First-principles data

| Formula | Space group | Functional | Result |
|---|---|---|---|
| olivine-type sodium lutetium germanate | - | r2SCAN | mean Bader charge (Na) 0.88 e; mean Bader charge (Lu) 2.26 e; mean Bader charge (Ge) 2.41 e; mean Bader charge (O) -1.39 e |
| PtFeCa2O6 | P21/c | HSE06 | calculated least direct gap 0.85 eV |